Calculated properties

Formula	Symmetry	Functional	Result
WSb4	C2/c	rMS-RPBEl	unit cell volume (Z = 4) 533.0 Å³
Hf₆AlInP₂	Amm2	HSEsol	unit cell volume (20 atoms) 396.6 Å³
lead dichloride	P2₁/m	HSE06	conventional cell volume 182.2 Å³; number of atoms in the cell 6; volume per atom 30.37 Å³
MgV4O5	C2/m	r2SCAN+U	unit cell volume 398.4 Å³; number of atoms in the cell 40
Nb3In	Pm-3n	r²SCAN	conventional cell volume 149.3 Å³; number of formula units Z 2
Li₂Mn₅Al₅	P4/mmm	r²SCAN	cell volume V (12 atoms) 172.6 Å³
AuSbTe	C2/c	r²SCAN	conventional cell volume (Z = 8) 682.1 Å³
Sr2AuZn	Amm2	r²SCAN	volume of the unit cell (8 atoms) 242.4 Å³
BaAg₂SnS₄	I222	r2SCANh	cell volume V (16 atoms) 405.4 Å³
LiZrIrGe	F-43m	PET-MAD-S 1.6 (machine-learned potential)	cell volume V 247.2 Å³; number of formula units Z 4
Cu₃AsO₄	I-42m	r²SCAN	volume of the conventional unit cell (16 atoms) 191.5 Å³
La₃Ti₂Ge₂Si₂N₁₁	P4₂bc	r²SCAN	conventional cell volume 1122 Å³; number of atoms in the cell 80
Ca6Sn2As	P-62m	r²SCAN	unit-cell volume 274.1 Å³; number of atoms in the cell 9
CsCoS₂	Immm	r²SCAN	cell volume (Z = 4) 468.0 Å³
ζ′-Au₅Sn	-	PBEsol	conventional cell volume (hexagonal axes) 321.3 Å³; number of formula units Z 3
CaTh3O6	R-3m	r²SCAN	conventional cell volume (hexagonal axes) 1039 Å³; number of atoms in the cell 60; volume per atom 17.31 Å³
CoSi	P6/mmm	r²SCAN	unit cell volume (6 atoms) 73.50 Å³
MgSc7In8Te16	C2/m	r2SCAN+rVV10	unit cell volume 1910 Å³; number of formula units Z 2
PtMg₂	Fm-3m	MS-PBEl	unit-cell volume (Z = 4) 245.6 Å³
RaNbO₃	Pm-3m	r²SCAN	unit cell volume (Z = 1) 71.20 Å³; volume per atom 14.24 Å³
Ta2NbN3	Amm2	SevenNet-0 (machine-learned potential)	cell volume V (Z = 2) 132.1 Å³
zinc gallate	Cmcm	LDA	volume of the conventional unit cell 261.9 Å³; number of atoms in the cell 28
Ni₂₃Ge₆Se₄	C222	r²SCAN	volume of the unit cell (66 atoms) 826.3 Å³
KRbLiHgF6	I-4m2	SevenNet-0 (machine-learned potential)	volume of the unit cell (20 atoms) 315.7 Å³